Calculated properties

Within r2SCAN+rVV10, amorphous Ge31Se46S23 (remark: a learned potential made the glass) is found to have a harmonic heat capacity (500 K) of 0.365 J/(g K) and a harmonic heat capacity (600 K) of 0.368 J/(g K).
Within r2SCAN+rVV10, a-Si0.67Zr0.17Al0.09Ca0.07O1.191N0.463 (remark: a learned potential made the glass) is found to have a harmonic heat capacity (500 K) of 0.822 J/(g K) and a harmonic heat capacity (600 K) of 0.871 J/(g K).
Within r2SCAN+rVV10, a-Si90H10 (2.199 g/cm3) (remark: a learned potential made the glass) is found to have a harmonic heat capacity (100 K) of 0.306 J/(g K), a harmonic heat capacity (150 K) of 0.475 J/(g K), a harmonic heat capacity (200 K) of 0.603 J/(g K), a harmonic heat capacity (250 K) of 0.693 J/(g K), a harmonic heat capacity (300 K) of 0.755 J/(g K) and a harmonic heat capacity (400 K) of 0.830 J/(g K).
a-(HfO2)0.723(Y2O3)0.205(SiO2)0.072 was studied in r2SCAN+rVV10 (remark: a learned potential made the glass), where its harmonic heat capacity (100 K) equals 0.135 J/(g K), its harmonic heat capacity (150 K) equals 0.202 J/(g K), its harmonic heat capacity (200 K) equals 0.253 J/(g K), its harmonic heat capacity (250 K) equals 0.292 J/(g K), its harmonic heat capacity (300 K) equals 0.319 J/(g K) and its harmonic heat capacity (400 K) equals 0.355 J/(g K).
a-Si0.69Mg0.31O1.127N0.376 was studied in r2SCAN+rVV10 (remark: a learned potential made the glass), where its harmonic heat capacity (500 K) equals 0.998 J/(g K) and its harmonic heat capacity (600 K) equals 1.06 J/(g K).
Within r²SCAN, amorphous Fe59B29Sc12 (remark: a learned potential made the glass) is found to have a harmonic heat capacity (100 K) of 0.241 J/(g K), a harmonic heat capacity (150 K) of 0.350 J/(g K), a harmonic heat capacity (200 K) of 0.421 J/(g K), a harmonic heat capacity (250 K) of 0.467 J/(g K), a harmonic heat capacity (300 K) of 0.498 J/(g K) and a harmonic heat capacity (400 K) of 0.536 J/(g K).
amorphous In75Si19Sn6 oxide was studied in r2SCAN+rVV10 (remark: a learned potential made the glass), where its harmonic heat capacity (100 K) equals 0.173 J/(g K), its harmonic heat capacity (150 K) equals 0.252 J/(g K), its harmonic heat capacity (200 K) equals 0.313 J/(g K), its harmonic heat capacity (250 K) equals 0.359 J/(g K), its harmonic heat capacity (300 K) equals 0.393 J/(g K) and its harmonic heat capacity (400 K) equals 0.438 J/(g K).
Within r2SCAN+rVV10, a-(SiO2)0.675(Al2O3)0.252(P2O5)0.073 (remark: a learned potential made the glass) is found to have a harmonic heat capacity (500 K) of 0.981 J/(g K) and a harmonic heat capacity (600 K) of 1.04 J/(g K).
a-(PbO)0.424(ZrO2)0.4(Al2O3)0.176 was studied in r2SCAN+rVV10 (remark: a learned potential made the glass), where its harmonic heat capacity (500 K) equals 0.404 J/(g K) and its harmonic heat capacity (600 K) equals 0.417 J/(g K).
Within r2SCAN+rVV10, a-Si0.45Y0.35B0.2O0.69N0.69 (remark: a learned potential made the glass) is found to have a harmonic heat capacity (500 K) of 0.718 J/(g K) and a harmonic heat capacity (600 K) of 0.760 J/(g K).
amorphous Fe65B25Si10 was studied in r²SCAN (remark: a learned potential made the glass), where its harmonic heat capacity (500 K) equals 0.554 J/(g K) and its harmonic heat capacity (600 K) equals 0.566 J/(g K).
a-(SiO2)0.768(P2O5)0.081(MgO)0.151 was studied in r2SCAN+rVV10 (remark: a learned potential made the glass), where its harmonic heat capacity (100 K) equals 0.271 J/(g K), its harmonic heat capacity (150 K) equals 0.424 J/(g K), its harmonic heat capacity (200 K) equals 0.553 J/(g K), its harmonic heat capacity (250 K) equals 0.660 J/(g K), its harmonic heat capacity (300 K) equals 0.749 J/(g K) and its harmonic heat capacity (400 K) equals 0.885 J/(g K).
Within r2SCAN+rVV10, a-(Ta2O5)0.72(Al2O3)0.28 (remark: a learned potential made the glass) is found to have a harmonic heat capacity (100 K) of 0.138 J/(g K), a harmonic heat capacity (150 K) of 0.205 J/(g K), a harmonic heat capacity (200 K) of 0.259 J/(g K), a harmonic heat capacity (250 K) of 0.300 J/(g K), a harmonic heat capacity (300 K) of 0.332 J/(g K) and a harmonic heat capacity (400 K) of 0.375 J/(g K).
Within r2SCAN+rVV10, a-Si43N21H36 (at.%, 2.066 g/cm3) (remark: a learned potential made the glass) is found to have a harmonic heat capacity (500 K) of 1.16 J/(g K) and a harmonic heat capacity (600 K) of 1.24 J/(g K).
Within r2SCAN+rVV10, a-Ge17Sb39Te44 (remark: a learned potential made the glass) is found to have a harmonic heat capacity (100 K) of 0.176 J/(g K), a harmonic heat capacity (150 K) of 0.196 J/(g K), a harmonic heat capacity (200 K) of 0.204 J/(g K), a harmonic heat capacity (250 K) of 0.208 J/(g K), a harmonic heat capacity (300 K) of 0.210 J/(g K) and a harmonic heat capacity (400 K) of 0.212 J/(g K).
Within r²SCAN, amorphous Co72Fe18B10 (remark: a learned potential made the glass) is found to have a harmonic heat capacity (500 K) of 0.446 J/(g K) and a harmonic heat capacity (600 K) of 0.451 J/(g K).
amorphous Ge35Ga7Se58 was studied in r2SCAN+rVV10 (remark: a learned potential made the glass), where its harmonic heat capacity (500 K) equals 0.321 J/(g K) and its harmonic heat capacity (600 K) equals 0.323 J/(g K).
a-Si0.72Ca0.17B0.11O0.562N0.809 was studied in r2SCAN+rVV10 (remark: a learned potential made the glass), where its harmonic heat capacity (500 K) equals 0.955 J/(g K) and its harmonic heat capacity (600 K) equals 1.02 J/(g K).
a-(In2O3)0.365(Ga2O3)0.222(ZnO)0.317(ZrO2)0.095 was studied in r2SCAN+rVV10 (remark: a learned potential made the glass), where its harmonic heat capacity (500 K) equals 0.482 J/(g K) and its harmonic heat capacity (600 K) equals 0.496 J/(g K).
Within r2SCAN+rVV10, amorphous Si50Al35Sr15 oxynitride with 11% N (remark: a learned potential made the glass) is found to have a harmonic heat capacity (500 K) of 0.848 J/(g K) and a harmonic heat capacity (600 K) of 0.898 J/(g K).
Within r2SCAN+rVV10, a-(Ga2O3)0.587(SnO2)0.413 (remark: a learned potential made the glass) is found to have a harmonic heat capacity (100 K) of 0.182 J/(g K), a harmonic heat capacity (150 K) of 0.276 J/(g K), a harmonic heat capacity (200 K) of 0.350 J/(g K), a harmonic heat capacity (250 K) of 0.407 J/(g K), a harmonic heat capacity (300 K) of 0.449 J/(g K) and a harmonic heat capacity (400 K) of 0.503 J/(g K).
Within r2SCAN+rVV10, a-(Al2O3)0.277(K2O)0.182(CaO)0.307(SiO2)0.234 (remark: a learned potential made the glass) is found to have a harmonic heat capacity (500 K) of 0.907 J/(g K) and a harmonic heat capacity (600 K) of 0.946 J/(g K).
Within r2SCAN+rVV10, a-Ge13As42Se45 (remark: a learned potential made the glass) is found to have a harmonic heat capacity (100 K) of 0.220 J/(g K), a harmonic heat capacity (150 K) of 0.267 J/(g K), a harmonic heat capacity (200 K) of 0.289 J/(g K), a harmonic heat capacity (250 K) of 0.302 J/(g K), a harmonic heat capacity (300 K) of 0.309 J/(g K) and a harmonic heat capacity (400 K) of 0.316 J/(g K).
a-(ZnO)0.724(In2O3)0.149(SnO2)0.126 was studied in r2SCAN+rVV10 (remark: a learned potential made the glass), where its harmonic heat capacity (500 K) equals 0.492 J/(g K) and its harmonic heat capacity (600 K) equals 0.505 J/(g K).